DFT results

Compound  Symmetry  System  Functional  Remark  Result
CaB2S4  Cccm, #66  -  r²SCAN  -  mean atomic volume 18.0 Å³/atom
Mg3ZnO4  Pmmm  holes  HSE06+SOC  -  maximum S²σ/τ at 300 K 13 ×10¹⁰ W/(m K² s); maximum S²σ/τ at 600 K 37 ×10¹⁰ W/(m K² s); maximum S²σ/τ at 900 K 59 ×10¹⁰ W/(m K² s)
LaRuGeO  P4/nmm  -  r2SCAN+rVV10  -  Re ε_r at 633 nm wavelength 8.6; imaginary part of the dielectric function at 633 nm 4.3
LaSn4  Imma, #74  Sn-119 Mossbauer data  r²SCAN  -  average isomer shift relative to CaSnO3 or SnO2 2.47 mm/s
Ca2SeTe  P-6m2, #187  -  r²SCAN  -  lowest optical-branch frequency at the BZ center (negative for an imaginary mode) 69.88 cm^-1; direction-averaged optical dielectric constant 4.308; directionally averaged long-wavelength refractive index 2.075; birefringence (n_e − n_o) 0.185
LaPdAl  P-62m, #189  -  r²SCAN  metallic, and in good metals electrons carry most of the heat  K/μ 2.49; longitudinal sound velocity 4.28 km/s; transverse elastic wave velocity v_t 2.19 km/s; mean sound velocity v_m 2.45 km/s; Debye characteristic temperature 260 K; amorphous limit of the lattice thermal conductivity 0.61 W m-1 K-1
YSc2SbO7  Cmcm, #63  substitutional chlorine impurity at the oxygen site  the study of a defect (r2SCAN, against HSE06's band edges)  -  defect formation energy at mid-gap under the most favorable growth conditions 2.78 eV
Cr3W(PO4)6  P1, #1  -  r2SCAN+U  -  absolute difference between majority- and minority-spin VBM energies 0.48 eV; onset of opposite-spin states above the bottom of the conduction band 1.92 eV
β-Ga2O3  -  nitrogen-zirconium pair (N(O)–Zr(Ga))  r²SCAN  -  binding energy for N(O)⁺ + Zr(Ga)⁺ ⇌ (N(O)–Zr(Ga))²⁺ (positive if bound) -0.57 eV; binding energy for N(O)⁰ + Zr(Ga)⁺ ⇌ (N(O)–Zr(Ga))⁺ (positive if bound) -0.36 eV; binding energy for N(O)⁻ + Zr(Ga)⁺ ⇌ (N(O)–Zr(Ga))⁰ (positive if bound) 0.40 eV
Hg2SSe  Pmmn, #59  -  GGA-PBEsol  doubtful  D(E) averaged from about 0.2 eV below to about 0.2 eV above E_F 0.469 states/eV per atom
Sr2PtO4  Imma, #74  -  GGA-PBEsol  -  lowest optical-branch frequency at the BZ center (negative for an imaginary mode) 71.70 cm^-1
K2Ni(SO4)2·6H2O  P21/c, #14  (10-2) facet, top layer half a layer of H, then half a layer of H and H  r2SCAN+U  -  local magnetic moment of the topmost Ni atoms 1.73 Bohr magnetons
La2Zn3Sn  Fmmm  -  r²SCAN  -  theoretical E_g^SOC 0.00 eV
MgTiZn6  P4/mmm  -  GGA-PBEsol  -  lowest optical-branch frequency at the BZ center (negative for an imaginary mode) 90.22 cm^-1; ρ_ph(300 K) in the ab plane 23.41 micro-ohm cm; phonon contribution to the c-axis resistivity at 300 K 21.95 micro-ohm cm; total EPC strength λ 0.527; conduction-electron mean free path at 300 K 4.763 nm
CdSnAsP  I212121, #24  substitutional oxygen impurity at the arsenic site  r2SCAN+rVV10 with HSE06 band edges  further charges may be stable  (+/-) level relative to the valence band maximum 0.59 eV; (+/-) level's depth below the conduction band minimum 0.15 eV
LiBe4In4Al5Si6N20  Pc, #7  -  r²SCAN  -  theoretical direct band gap 3.66 eV
Pd2AuGa  Fmmm, #69  -  r²SCAN  -  unscreened Drude plasma frequency ħω_p 2.99 eV; smallest eigenvalue of the unscreened plasma frequency tensor 2.49 eV; plasmonic quality factor −ε_1/ε_2 at 633 nm 0.24; solar absorptance at zero transmittance 37 %; luminous transmittance of a 10 nm thick film 20 %; bandwidth of hyperbolic dispersion 0.00 eV
Ba2Ag4Sn3Bi  P-4m2, #115  neutral silver antisite on the tin site (5-fold site), supercell size: 30 atoms  LDA  -  D(E) averaged from about 0.4 eV below to about 0.4 eV above E_F 0.448 states/eV per atom
RbKNpO4  I4mm  -  r²SCAN  -  m_e* in the ab plane 1.5 m0
GdV3O6  C2/m, #12  -  r²SCAN  -  rigidity modulus 74 GPa; Young's modulus E 189 GPa
MnLi5  Cmmm, #65  cell parameters taken from MnPt5  MACE-MPA-0 (machine-learned potential)  without LO-TO splitting  highest optical phonon frequency at Γ 412 cm^-1
Th4GeAsS2  P2/m, #10  -  r2SCAN+rVV10  -  As quadrupolar coupling constant C_Q (absolute value) 6.30 MHz; highest As NQR frequency 3.44 MHz
MgV2O4  Cm, #8  -  r2SCAN+U  -  vibrational free energy at 50 K 72 meV per atom; vibrational free energy at 100 K 72 meV per atom; vibrational free energy at 200 K 66 meV per atom; vibrational free energy at 298 K 53 meV per atom; vibrational free energy at 600 K -20 meV per atom; vibrational free energy at 1000 K -172 meV per atom
CaB2C2  I4/mcm, #140  substitutional lanthanum impurity at the calcium site  r2SCAN with HSE06 band edges  -  (+/0) level relative to the valence band maximum 0.97 eV; (+/0) level's depth below the conduction band minimum 0.03 eV